Calculations on InSb3Se3Te3 [Pm] with PET-OMat-S+D3(BJ) (machine-learned potential) yield a volume of the conventional unit cell of 285.1 Å³, a number of atoms in the cell of 10 and a volume per atom of 28.51 Å³.